Crystal; Symmetry; Method; E_form [eV/atom]
Cu3Au-type MnNi3; -; PET-OMat-S (machine-learned potential); -0.13
La2CrB10; No. 55; r²SCAN; -0.56
La4CuGaP2F2; No. 194; r²SCAN; -2.08
Ca3Ag4Si3; No. 8; r²SCAN; -0.36
Li2CdGeSe4; No. 121; r2SCAN+rVV10; -0.87
InGa5P4As2; No. 156; PET-OMat-S (machine-learned potential); -0.33
CuAgIn2S4; I-4; GGA-PBEsol; -0.47
Ac2(CN2)S2; No. 12; r²SCAN; -1.73